Calculated properties

r²SCAN run on Mg3Au [#194] finished: total magnetic moment per formula unit = 0.00 μB